Formula & Symmetry & Method & Result \\
\hline
aspartic acid & P21, #4 & r²SCAN+rVV10 & nitrogen 2p occupation number per atom 4.0; occupied N 2p band center relative to the valence band maximum -6.82 eV \\
thallium(I) orthoborate & P63/m, #176 & DFT (r2SCAN) & thallium 6s occupation number per atom 1.6; occupied Tl 6s band center relative to the valence band maximum -4.04 eV; thallium 6p occupation number per atom 0.8; occupied Tl 6p band center relative to the valence band maximum -3.48 eV; boron 2p occupation number per atom 1.1; occupied B 2p band center relative to the valence band maximum -5.14 eV \\
CsRbTl2I8 & I-4, #82 & r²SCAN+rVV10 & thallium 6p occupation number per atom 1.5; iodine 5p occupation number per atom 5.3; occupied I 5p band center relative to the valence band maximum -1.07 eV \\
C18H11O7PRe2 & P-1, #2 & r²SCAN+rVV10 & rhenium 5d occupation number per atom 5.9; occupied Re 5d band center relative to the valence band maximum -2.64 eV; hydrogen 1s occupation number per atom 0.7; occupied H 1s band center relative to the valence band maximum -5.92 eV; carbon 2p occupation number per atom 2.6; occupied C 2p band center relative to the valence band maximum -5.28 eV \\
colquiriite-type LiCaGaF6 & - & DFT (r2SCAN) & gallium 4s occupation number per atom 0.4; occupied Ga 4s band center relative to the valence band maximum -4.38 eV; gallium 4p occupation number per atom 0.6; occupied Ga 4p band center relative to the valence band maximum -2.57 eV; fluorine 2p occupation number per atom 5.7; occupied F 2p band center relative to the valence band maximum -1.09 eV \\
TlOsOBr4 & C2/m & r²SCAN+rVV10 & thallium 6s occupation number per atom 1.8; DOS-weighted average of E − EF over occupied Tl 6s states -4.08 eV; thallium 6p occupation number per atom 0.8; DOS-weighted average of E − EF over occupied Tl 6p states -3.10 eV; osmium 5d occupation number per atom 5.9; DOS-weighted average of E − EF over occupied Os 5d states -3.58 eV \\
Rb3ZnH5 & I4/mcm, #140 & DFT (r2SCAN) & rubidium 4p occupation number per atom 6.0; occupied Rb 4p band center relative to the valence band maximum -10.71 eV; zinc 3d occupation number per atom 10; occupied Zn 3d band center relative to the valence band maximum -5.64 eV; hydrogen 1s occupation number per atom 1.6; occupied H 1s band center relative to the valence band maximum -1.69 eV \\
CoRh2Ge4 & C2/m, #12 & DFT (r2SCAN) & cobalt 3d occupation number per atom 8.0; DOS-weighted average of E − EF over occupied Co 3d states -1.91 eV; rhodium 4d occupation number per atom 8.4; DOS-weighted average of E − EF over occupied Rh 4d states -2.85 eV; germanium 4s occupation number per atom 1.5; DOS-weighted average of E − EF over occupied Ge 4s states -8.59 eV \\
C10H16Br2N2Ni & P-1 & r²SCAN+rVV10 & carbon 2p occupation number per atom 2.9; occupied C 2p band center relative to the valence band maximum -5.37 eV; bromine 4p occupation number per atom 5.6; occupied Br 4p band center relative to the valence band maximum -1.67 eV \\
La4Ti5Te3O24 & P1, #1 & DFT (r2SCAN) & lanthanum 5d occupation number per atom 1.0; occupied La 5d band center relative to the valence band maximum -3.76 eV; lanthanum 4f occupation number per atom 0.2; occupied La 4f band center relative to the valence band maximum -2.77 eV; titanium 3d occupation number per atom 2.0; occupied Ti 3d band center relative to the valence band maximum -3.84 eV \\
ScFePd4Ga2 & P4/mmm, #123 & DFT (r2SCAN) & scandium 3d occupation number per atom 1.7; DOS-weighted average of E − EF over occupied Sc 3d states -3.03 eV; iron 3d occupation number per atom 6.5; DOS-weighted average of E − EF over occupied Fe 3d states -3.41 eV; palladium 4d occupation number per atom 9.3; DOS-weighted average of E − EF over occupied Pd 4d states -3.67 eV \\
Sr2PtAu3Sn4 & P-4m2, #115 & DFT (r2SCAN) & tin 5p occupation number per atom 3.1; DOS-weighted average of E − EF over occupied Sn 5p states -3.15 eV \\